DFT results

Q: What does DFT (PBEsol) give for Cu2GaAlO4 [P-3m1]?
A: The unit cell volume (8 atoms) is 83.46 Å³ and the volume per atom is 10.43 Å³.

Task: estimate the r2SCAN meta-GGA result for Li7P5 [I-42m].
Answer: unit cell volume (Z = 2) 385.2 Å³

Task: estimate the PET-MAD-S 1.6 (machine-learned potential) result for RbBr2I [P4/mmm].
Answer: unit cell volume 228.5 Å³, number of atoms in the cell 4 and volume per atom 57.13 Å³

Task: estimate the DFT (PBE) result for sphalerite (ZnS).
Answer: unit cell volume (8 atoms) 160.5 Å³

Task: estimate the DFT-LDA result for H2InCl5 [P1].
Answer: unit cell volume (8 atoms) 163.1 Å³

Task: estimate the N12 result for CdZn2In2O6 [R3m].
Answer: unit cell volume (hexagonal axes, Z = 3) 441.4 Å³

Q: What does DFT (PBEsol) give for Pt3Au8 [C2/m]?
A: The unit cell volume (22 atoms) is 360.5 Å³ and the volume per atom is 16.39 Å³.

Q: What does r2SCAN meta-GGA give for SnGe2SiTe8 [P-4] (remark: doubtful: it relaxed to a cell whose proportions differ from the given one's by over 8%)?
A: The unit cell volume is 442.0 Å³, the number of atoms in the cell is 12 and the volume per atom is 36.83 Å³.

Task: estimate the DFT (PBEsol) result for Nb10FeCo [I4/mmm].
Answer: unit cell volume (Z = 2) 389.4 Å³

Task: estimate the DFT-LDA result for Mo3Se4Te2 [P-3m1].
Answer: unit cell volume 188.7 Å³, number of atoms in the cell 9 and volume per atom 20.96 Å³

Task: estimate the r2SCAN meta-GGA result for SrTcAsF [P4/nmm].
Answer: unit cell volume 148.1 Å³ and number of atoms in the cell 8

Task: estimate the r²SCAN+rVV10 result for Ag3VO4 [I-42m].
Answer: unit cell volume (Z = 2) 238.6 Å³

Q: What does DFT (PBEsol) give for NdNiPdAl3 [P63/mmc]?
A: The unit cell volume is 202.6 Å³ and the number of formula units Z is 2.

Task: estimate the r2SCAN meta-GGA result for Rb2CuNiF6 [Fm-3m].
Answer: unit cell volume 539.5 Å³ and number of atoms in the cell 40

Task: estimate the DFT (PBEsol) result for LaPd2GeSb [P4/nmm].
Answer: unit cell volume (Z = 2) 204.9 Å³

Task: estimate the r2SCAN meta-GGA result for Zr2NbGa2 [P4/mbm].
Answer: unit cell volume (10 atoms) 189.2 Å³